According to r²SCAN shifted to the HSE06 gap, Li3P7 (P212121) has a n (E ∥ a, λ = 589 nm) of 2.93, a refractive index n_b at 589 nm of 2.93 and a n (E ∥ c, λ = 589 nm) of 2.95.
At the r²SCAN+rVV10 shifted to the HSE06 gap level, K3PmY2Te6 (C2/m) shows a refractive index along c* at a wavelength of 589 nm of 2.57, a refractive index n_b at 589 nm of 2.87 and a n (E ∥ a, λ = 589 nm) of 2.87.
According to r²SCAN+rVV10 shifted to the HSE06 gap, CsTlI2 (P4/mmm) has an ordinary-ray index of refraction at a wavelength of 589 nm of 2.25 and a n (E ∥ c, λ = 589 nm) of 2.24.
At the r²SCAN shifted to the HSE06 gap level, Ga3Na3O8Pd (No. 166) shows an ordinary-ray index of refraction at a wavelength of 589 nm of 2.10 and a n (E ∥ c, λ = 589 nm) of 1.89.
According to r²SCAN+U shifted to the HSE06 gap, Co4O12RaSr3 (No. 1) has a n(589 nm) at 21° from c of 2.37, a refractive index n at 17° from [010] (λ = 589 nm) of 2.38 and an index of refraction at 10° to the a-axis for a wavelength of 589 nm of 2.75.
At the r²SCAN+rVV10 shifted to the HSE06 gap level, K3NaSe4 (No. 71) shows a n (E ∥ a, λ = 589 nm) of 1.81, a refractive index n_b at 589 nm of 2.40 and a n (E ∥ c, λ = 589 nm) of 1.90.
At the r²SCAN shifted to the HSE06 gap level, S3YYb (No. 63) shows a n (E ∥ a, λ = 589 nm) of 1.56, a refractive index n_b at 589 nm of 2.50 and a n (E ∥ c, λ = 589 nm) of 1.44.
At the r²SCAN shifted to the HSE06 gap level, potassium tetrafluoroaluminate (No. 123) shows an ordinary-ray index of refraction at a wavelength of 589 nm of 1.38 and a n (E ∥ c, λ = 589 nm) of 1.37.